Calculated properties

## rhombohedral USr3Rb4O8 in No. 166
r2SCAN shifted to the HSE06 gap results
calculated optical absorption onset relative to Eg: 0.10 eV
direct absorption onset at α = 10 μm⁻¹: 4.99 eV
optical absorption coefficient for vertical transitions at a wavelength of 589 nm: 0.00 per μm
η_max of an ideal 0.5 μm thick solar cell (direct transitions only): 5.2 %

## NdSm3Cu2O8 in P4mm
r2SCAN shifted to the HSE06 gap results
remark: 4f levels left out
calculated optical absorption onset relative to Eg: 0.86 eV
direct absorption onset at α = 10 μm⁻¹: 3.24 eV
optical absorption coefficient for vertical transitions at a wavelength of 589 nm: 0.00 per μm
η_max of an ideal 0.5 μm thick solar cell (direct transitions only): 2.1 %

## chalcopyrite SnBeP2
r2SCAN shifted to the HSE06 gap results
calculated optical absorption onset relative to Eg: 0.94 eV
direct absorption onset at α = 10 μm⁻¹: 2.89 eV
optical absorption coefficient for vertical transitions at a wavelength of 589 nm: 0.014 per μm
η_max of an ideal 0.5 μm thick solar cell (direct transitions only): 6.7 %

## KCoRuCl6 in C2
r2SCAN+U+rVV10 shifted to the HSE06 gap results
calculated optical absorption onset relative to Eg: 0.12 eV
direct absorption onset at α = 10 μm⁻¹: 3.69 eV
optical absorption coefficient for vertical transitions at a wavelength of 589 nm: 0.049 per μm
η_max of an ideal 0.5 μm thick solar cell (direct transitions only): 9.9 %

## tetragonal NiBa3ON2 in No. 123
r2SCAN shifted to the HSE06 gap results
calculated optical absorption onset relative to Eg: 0.18 eV
direct absorption onset at α = 10 μm⁻¹: 2.34 eV
optical absorption coefficient for vertical transitions at a wavelength of 589 nm: 0.86 per μm
η_max of an ideal 0.5 μm thick solar cell (direct transitions only): 20.0 %

## Cs4CeSm3S8 in R-3m
r2SCAN+rVV10 shifted to the HSE06 gap results
remark: 4f levels left out
calculated optical absorption onset relative to Eg: 2.28 eV
direct absorption onset at α = 10 μm⁻¹: 5.16 eV
optical absorption coefficient for vertical transitions at a wavelength of 589 nm: 0.00 per μm
η_max of an ideal 0.5 μm thick solar cell (direct transitions only): 3.0 %

## Ba2Ca2P2Se in I4/mmm
r2SCAN+rVV10 shifted to the HSE06 gap results
calculated optical absorption onset relative to Eg: 0.17 eV
direct absorption onset at α = 10 μm⁻¹: 2.12 eV
optical absorption coefficient for vertical transitions at a wavelength of 589 nm: 9.7 per μm
η_max of an ideal 0.5 μm thick solar cell (direct transitions only): 26.6 %

## tetragonal Bi2CdCaCs2 in No. 115
r2SCAN+rVV10 shifted to the HSE06 gap results
calculated optical absorption onset relative to Eg: 0.14 eV
direct absorption onset at α = 10 μm⁻¹: 1.97 eV
optical absorption coefficient for vertical transitions at a wavelength of 589 nm: 25 per μm
η_max of an ideal 0.5 μm thick solar cell (direct transitions only): 22.1 %

## monoclinic SrRhP2O8 in No. 12
r2SCAN shifted to the HSE06 gap results
calculated optical absorption onset relative to Eg: 0.00 eV
direct absorption onset at α = 10 μm⁻¹: 2.19 eV
optical absorption coefficient for vertical transitions at a wavelength of 589 nm: 4.8 per μm
η_max of an ideal 0.5 μm thick solar cell (direct transitions only): 28.9 %

## tetragonal Bi4Pd4Hf3 in No. 121
r2SCAN shifted to the HSE06 gap results
calculated optical absorption onset relative to Eg: 0.63 eV
direct absorption onset at α = 10 μm⁻¹: 1.09 eV
optical absorption coefficient for vertical transitions at a wavelength of 589 nm: 58 per μm
η_max of an ideal 0.5 μm thick solar cell (direct transitions only): 5.1 %

## hexagonal WCu6SiS8 in No. 186
r2SCAN shifted to the HSE06 gap results
calculated optical absorption onset relative to Eg: 0.06 eV
direct absorption onset at α = 10 μm⁻¹: 2.69 eV
optical absorption coefficient for vertical transitions at a wavelength of 589 nm: 0.00 per μm
η_max of an ideal 0.5 μm thick solar cell (direct transitions only): 16.1 %

## tetragonal MnRb2I2Cl4 in No. 139
r2SCAN+U+rVV10 shifted to the HSE06 gap results
calculated optical absorption onset relative to Eg: 0.67 eV
direct absorption onset at α = 10 μm⁻¹: 1.85 eV
optical absorption coefficient for vertical transitions at a wavelength of 589 nm: 43 per μm
η_max of an ideal 0.5 μm thick solar cell (direct transitions only): 12.3 %

## PtS2Cl2 in C2/m
r2SCAN+rVV10 shifted to the HSE06 gap results
calculated optical absorption onset relative to Eg: 0.01 eV
direct absorption onset at α = 10 μm⁻¹: 1.93 eV
η_max of an ideal 0.5 μm thick solar cell (direct transitions only): 32.4 %

## tetragonal VCs2I2Br4 in No. 139
r2SCAN+U+rVV10 shifted to the HSE06 gap results
calculated optical absorption onset relative to Eg: 0.32 eV
direct absorption onset at α = 10 μm⁻¹: 1.64 eV
optical absorption coefficient for vertical transitions at a wavelength of 589 nm: 3.6 per μm
η_max of an ideal 0.5 μm thick solar cell (direct transitions only): 24.4 %

## monoclinic Sc2I2Br in No. 12
r2SCAN+rVV10 shifted to the HSE06 gap results
calculated optical absorption onset relative to Eg: 0.25 eV
direct absorption onset at α = 10 μm⁻¹: 1.52 eV
optical absorption coefficient for vertical transitions at a wavelength of 589 nm: 20 per μm
η_max of an ideal 0.5 μm thick solar cell (direct transitions only): 24.1 %

## tetragonal Ca8As5I in No. 82
r2SCAN+rVV10 shifted to the HSE06 gap results
calculated optical absorption onset relative to Eg: 0.21 eV
direct absorption onset at α = 10 μm⁻¹: 2.66 eV
optical absorption coefficient for vertical transitions at a wavelength of 589 nm: 0.00 per μm
η_max of an ideal 0.5 μm thick solar cell (direct transitions only): 12.7 %

## trigonal NpHgSrI6 in No. 149
r2SCAN+rVV10 shifted to the HSE06 gap results
calculated optical absorption onset relative to Eg: 0.14 eV
direct absorption onset at α = 10 μm⁻¹: 0.84 eV
optical absorption coefficient for vertical transitions at a wavelength of 589 nm: 2.5 per μm
η_max of an ideal 0.5 μm thick solar cell (direct transitions only): 10.8 %

## tetragonal Ca4Sb2Te in No. 122
r2SCAN+rVV10 shifted to the HSE06 gap results
calculated optical absorption onset relative to Eg: 0.29 eV
direct absorption onset at α = 10 μm⁻¹: 2.40 eV
optical absorption coefficient for vertical transitions at a wavelength of 589 nm: 0.20 per μm
η_max of an ideal 0.5 μm thick solar cell (direct transitions only): 16.5 %

## monoclinic HgCuTl2Cl6 in No. 12
r2SCAN+rVV10 shifted to the HSE06 gap results
calculated optical absorption onset relative to Eg: 0.02 eV
direct absorption onset at α = 10 μm⁻¹: 2.47 eV
optical absorption coefficient for vertical transitions at a wavelength of 589 nm: 0.00 per μm
η_max of an ideal 0.5 μm thick solar cell (direct transitions only): 12.6 %

## Ga2SbP in I-42d
r2SCAN shifted to the HSE06 gap results
calculated optical absorption onset relative to Eg: 0.14 eV
direct absorption onset at α = 10 μm⁻¹: 2.54 eV
optical absorption coefficient for vertical transitions at a wavelength of 589 nm: 3.1 per μm
η_max of an ideal 0.5 μm thick solar cell (direct transitions only): 25.4 %

## monoclinic DyTbK2Te4 in No. 10
r2SCAN+rVV10 shifted to the HSE06 gap results
remark: 4f levels left out
calculated optical absorption onset relative to Eg: 0.95 eV
direct absorption onset at α = 10 μm⁻¹: 2.91 eV
optical absorption coefficient for vertical transitions at a wavelength of 589 nm: 0.00 per μm
η_max of an ideal 0.5 μm thick solar cell (direct transitions only): 4.2 %

## monoclinic PuP5 in No. 11
r2SCAN shifted to the HSE06 gap results
calculated optical absorption onset relative to Eg: 0.77 eV
direct absorption onset at α = 10 μm⁻¹: 1.56 eV
optical absorption coefficient for vertical transitions at a wavelength of 589 nm: 22 per μm
η_max of an ideal 0.5 μm thick solar cell (direct transitions only): 8.2 %

## trigonal WSnPbO6 in No. 163
r2SCAN shifted to the HSE06 gap results
calculated optical absorption onset relative to Eg: 1.11 eV
direct absorption onset at α = 10 μm⁻¹: 3.81 eV
optical absorption coefficient for vertical transitions at a wavelength of 589 nm: 0.00 per μm
η_max of an ideal 0.5 μm thick solar cell (direct transitions only): 3.0 %

## Tl2AuCl4 in P4/mmm
r2SCAN+rVV10 shifted to the HSE06 gap results
calculated optical absorption onset relative to Eg: 0.04 eV
direct absorption onset at α = 10 μm⁻¹: 1.79 eV
optical absorption coefficient for vertical transitions at a wavelength of 589 nm: 0.18 per μm
η_max of an ideal 0.5 μm thick solar cell (direct transitions only): 10.5 %